Calculated properties

FeSb2O4 in P42/mbc was studied in r2SCAN+U, where its net magnetization equals 0.00 Bohr magnetons per atom.
Within HSE, KPu4Cl12 in No. 204 is found to have a theoretical band gap in one spin channel of 7.16 eV.
Interstitial N in BaSiN2 in Cmce (in the growth that favours it most) was studied in r2SCAN with HSE06 band edges, where its formation energy at the VBM for charge state +3 equals 3.45 eV, its formation energy at the VBM for charge state +2 equals 2.67 eV, its formation energy at the VBM for charge state 0 equals 3.60 eV, its formation energy at the VBM for charge state -1 equals 5.42 eV and its formation energy at the VBM for charge state -2 equals 8.90 eV.
Within r2SCAN + SOC, hole transport in Sr3Zn2P4 in No. 12 (remark: The undoped crystal's own electrons and holes change the coefficient by 10 μV/K or more up to 10²⁰ per cm³ at 300 K, up to 10²⁰ at 600 K and up to 10²⁰ at 900 K, and the second set's often at heavier doping and lower temperature too. Those values, of which some even have their sign reversed, hang on the overlap, and on giving electrons and holes the same relaxation time. r2SCAN can close a real gap. HSE06 gives these bands a gap of 0.26 eV) is found to have a Seebeck coefficient S at T = 300 K and doping concentration 1e+18 cm⁻³ of -5 μV K⁻¹, a Seebeck coefficient S at T = 300 K and doping concentration 1e+19 cm⁻³ of 2 μV K⁻¹, a Seebeck coefficient S at T = 300 K and doping concentration 1e+20 cm⁻³ of 50 μV K⁻¹ and a Seebeck coefficient S at T = 300 K and doping concentration 1e+21 cm⁻³ of 13 μV K⁻¹.
Within r²SCAN, Ca3LaTi4N8 in No. 35 is found to have a shear modulus G of 73 GPa and a Young's modulus E of 187 GPa.
Within r²SCAN, YAmV2O8 in No. 119 is found to have an electron effective mass along c of 25 mₑ.
ZnCoSi2O6 in No. 15 was studied in HSE, where its theoretical band gap equals 4.68 eV.
Within r²SCAN, orthorhombic MgAlB14 (temp. 300 K) is found to have a median heat-carrier speed in the most thermally conductive direction of 5.7 km s⁻¹ and a median lifetime of the phonons responsible for heat conduction along the easiest heat-flow direction of 4.8 ps.